First-principles data

| formula | space group | case | theory | remark | result |
|---|---|---|---|---|---|
| tetragonal Al₂ZnGeN₄ | I4̄2m | self-localized electron | r²SCAN | no self-trapped carrier was found | stabilisation energy of the self-trapped state 0.00 eV |
| beta-AlBaF₅ | - | self-trapped hole polaron | r²SCAN | - | stabilisation energy of the self-trapped state 1.93 eV; energy level above the valence band maximum 4.66 eV; lattice deformation energy 2.73 eV |
| monoclinic In₂Se₃ | Cc | self-localized electron | r2SCAN+rVV10 | no self-trapped carrier was found | stabilisation energy of the self-trapped state 0.00 eV |
| Sr2InTaO6 | I4/m | self-trapped electron | r²SCAN | The perfect crystal gains by a distortion that a defect or a carrier set off in another calculation, so it is probably unstable at 0 K, and these numbers are for the undistorted form | stabilisation energy of the self-trapped state 0.48 eV; depth of the level below the bottom of the conduction band 1.49 eV; lattice deformation energy 1.01 eV |
| monoclinic Ga₂BaSi₂O₈ | C2/c | self-trapped hole polaron | r²SCAN | - | stabilisation energy of the self-trapped state 1.00 eV; energy level above the valence band maximum 2.69 eV; lattice deformation energy 1.69 eV |
| monoclinic HfAg₃F₇ | Cm | self-trapped hole polaron | r²SCAN | - | stabilisation energy of the self-trapped state 1.54 eV; energy level above the valence band maximum 3.00 eV; lattice deformation energy 1.46 eV |
| monoclinic Ti₂BaF₁₀ | C2/c | self-trapped hole polaron | r²SCAN | - | stabilisation energy of the self-trapped state 1.91 eV; energy level above the valence band maximum 4.35 eV; lattice deformation energy 2.44 eV |
| monoclinic W₂Sr₃O₉ | C2/c | self-trapped hole polaron | r²SCAN | - | stabilisation energy of the self-trapped state 0.78 eV; energy level above the valence band maximum 2.27 eV; lattice deformation energy 1.49 eV |
| monoclinic Hg₂As₃Br | C2/c | self-trapped hole polaron | r2SCAN+rVV10 | no self-trapped carrier was found | stabilisation energy of the self-trapped state 0.00 eV |
| AgCuCdSiSe4 | I-4 | self-trapped hole | r²SCAN | no self-trapped carrier was found | stabilisation energy of the self-trapped state 0.00 eV |
| BaMoO3(SeO3) | P21/c | self-trapped hole | r²SCAN | - | stabilisation energy of the self-trapped state 0.75 eV; energy level above the valence band maximum 2.06 eV; lattice deformation energy 1.31 eV |
| tetragonal BiSrS₂F | P4/nmm | self-localized electron | r2SCAN+rVV10 | By its imaginary polar vibration the perfect crystal would distort at 0 K, and these numbers are for the undistorted form; no self-trapped carrier was found | stabilisation energy of the self-trapped state 0.00 eV |
| Sr2ZrO4 | Pbam | self-trapped hole | r²SCAN | - | stabilisation energy of the self-trapped state 0.61 eV; energy level above the valence band maximum 1.76 eV; lattice deformation energy 1.15 eV; barrier height for site-to-site hopping 0.28 eV |
| orthorhombic Sn₂OCN₂ | Pccn | self-localized electron | r²SCAN | no self-trapped carrier was found | stabilisation energy of the self-trapped state 0.00 eV |
| tetragonal PdRb₃H₅ | P4/mbm | self-trapped hole polaron | r²SCAN | - | stabilisation energy of the self-trapped state 0.24 eV; energy level above the valence band maximum 1.04 eV; lattice deformation energy 0.80 eV |
| orthorhombic MgSe₂O₅ | Pbcn | self-localized electron | r²SCAN | - | stabilisation energy of the self-trapped state 1.22 eV; depth of the level below the bottom of the conduction band 3.02 eV; lattice deformation energy 1.80 eV; barrier height for site-to-site hopping 0.62 eV |